r²SCAN gives Ta₂MoFe in Fm-3m a magnetic moment of 0.00 μ_B/atom.
r2SCAN+U gives BaMn2(PO4)2 in C2 a magnetic moment of 0.00 μ_B/atom.
r²SCAN gives Y₂Ru₃Ge in R-3m a magnetic moment of 0.34 μ_B/atom.
r2SCAN+U predicts that BaPu₂F₈ in P-1 has a magnetic moment of 0.00 μ_B/atom.